DFT results

| Crystal | Space group | System | Functional | Remark | Result |
|---|---|---|---|---|---|
| Mg14CrCu | Amm2 | - | r²SCAN | - | Cr 3d partial density of states at the Fermi level per eV per Cr atom 0.32; Cu 3d partial density of states at the Fermi level per eV per Cu atom 0.052 |
| C4H5ClN2O4 | P21/c | pressure: 6 GPa | revPBE0 | - | theoretical min. direct gap 5.641 eV |
| thorutite (ThTi2O6) | - | - | r²SCAN | - | average on-site IFC (Th) 277 N/m; average on-site IFC (Ti) 344 N/m; average on-site IFC (O) 198 N/m |
| Li2TlSbCl6 | R-3 | - | r2SCAN+rVV10 | - | first-neighbor distance r(Li–Cl) 2.53 Å; first-neighbor distance r(Sb–Cl) 2.66 Å; first-neighbor distance r(Tl–Cl) 3.18 Å |
| SrCaCl4 | P4/mmm | - | r²SCAN | - | V/N 27 Å³/atom |
| Na4PbGe2S6 | C2 | 300 K | r²SCAN | - | ω at 50% κ_ph accumulation (100 nm grains) 37 cm^-1; ω at 90% κ_ph accumulation (100 nm grains) 184 cm^-1 |
| Sc4Ga2O | I4/mmm | - | r²SCAN | - | ε′(633 nm) 0.12; imaginary part of the relative permittivity at 633 nm 15 |
| Rb4PbPa3O12 | Im-3m | - | r²SCAN | - | plasma frequency 1.58 eV; rms band velocity at the Fermi level 1.72 ×10⁵ m/s; ρ_0λ product 38.1 ×10⁻¹⁶ Ω m²; degree of spin polarization of the current -96 % |
| Y3Sb5O12 | I-43m | - | HSE06 | - | theoretical band-gap energy 4.2 eV |
| ZrAuCu | I4mm | - | PBEsol | without LO-TO splitting | highest-frequency Γ mode without LO–TO splitting 212 cm^-1 |
| GaSe on BiI3 | - | - | r2SCAN+rVV10 with HSE06 band edges | this method failed a lab check: barrier for holes | valence band lineup (bottom layer measured from the top layer) -0.468 eV |
| Ag2PdF8 | C2/m | - | r²SCAN | - | theoretical lowest direct bandgap 0.83 eV |
| α-Si3N4 | P31c | As on N's site, site 6c at 0.0 0.69 0.04 | HSE06 | further charges may be stable | transition level ε(2+/1+) measured from the VBM 0.94 eV; transition level ε(2+/1+) measured down from the CBM 5.20 eV; transition level ε(1+/0) measured from the VBM 1.23 eV; transition level ε(1+/0) measured down from the CBM 4.91 eV; transition level ε(0/2-) measured from the VBM 5.21 eV; transition level ε(0/2-) measured down from the CBM 0.93 eV |
| BaSrMgSbAs | Cmc21 | 121Sb Mössbauer spectrum | r2SCAN+rVV10 | - | Sb isomer shift relative to InSb 1.34 mm/s; quadrupolar coupling constant at the Sb nucleus 5.97 mm/s; EFG tensor eigenvalue V_zz for Sb -13.6 ×10²¹ V/m²; η_Q(Sb) 0.97 |
| (1 0 1) Mo2O5 surface | I-4 | - | r²SCAN | - | E_surf 0.8 J m⁻² |
| Fe5Pt4Ni | Pmmm | +2.4% biaxial strain in the (001) plane | PBEsol | - | a-axis lattice constant 2.727 Å; b-axis lattice constant 3.764 Å; lattice parameter c 13.05 Å; density 13.86 g/cm3; ⟨d_NN⟩ 2.566 Å; min. Ni–1NN distance 2.508 Å |
| Ni5Rh2Pd2 | P-1 | - | r²SCAN | - | 3d orbital population per Ni atom (occupied states) 8.7; normalized first moment of the occupied Ni 3d projected density of states about E_F -2.15 eV; 4d orbital population per Rh atom (occupied states) 8.3; normalized first moment of the occupied Rh 4d projected density of states about E_F -3.02 eV; 4d orbital population per Pd atom (occupied states) 9.3; normalized first moment of the occupied Pd 4d projected density of states about E_F -3.43 eV |
| CdTe(111)B/Mg4Ta2O9(0001) | - | - | r2SCAN+rVV10 | - | work of interfacial separation 0.92 J m⁻²; shortest interfacial contact distance 2.29 Å; interface dipole barrier 0.99 eV |
| W2MnB2 | P4/mbm | double counting: fixed, bands: r2scan, kelvin: 600 | r2SCAN+DMFT at 600 K with a fixed double counting | - | proportion of states on the magnetic ions at the poorer edge of the DMFT band gap, defined as 0 if the gap is absent or set by a broad band 0.00 % |
| SbPO4 | P21/m | O vacancy, site 4f at 0.18 0.57 0.23 | HSE06 | further charges may be stable | transition level ε(2+/0) measured from the VBM 2.38 eV; transition level ε(2+/0) measured down from the CBM 3.08 eV |
| SrHfAs2 | R3m | - | r2SCAN+rVV10 | - | imaginary part of the interband dielectric function at 0.5 eV 1.6; imaginary part of the interband dielectric function at 0.75 eV 5.1; imaginary part of the interband dielectric function at 1 eV 7.0; imaginary part of the interband dielectric function at 1.25 eV 17; imaginary part of the interband dielectric function at 1.5 eV 20; imaginary part of the interband dielectric function at 2 eV 12 |
| SnMoO4 | I41md | - | r²SCAN | - | 5s orbital population per Sn atom (occupied states) 0.6; normalized first moment of the occupied Sn 5s projected density of states about E_F -8.67 eV; 5p orbital population per Sn atom (occupied states) 0.9; normalized first moment of the occupied Sn 5p projected density of states about E_F -6.47 eV; 4d orbital population per Mo atom (occupied states) 3.8; normalized first moment of the occupied Mo 4d projected density of states about E_F -4.00 eV |
| Tm3Ir | Pnma | - | r²SCAN | metallic, and in good metals electrons carry most of the heat | B/G ratio 2.65; longitudinal speed of sound 3.06 km s⁻¹; transverse elastic wave velocity v_t 1.53 km s⁻¹; Debye velocity 1.72 km s⁻¹; θ_D 175 K; glass limit of κ_lat 0.40 W/m·K |
| (1 0 1) AgPtO2 surface | P2/m | - | r²SCAN | - | E_surf 1.2 J m⁻² |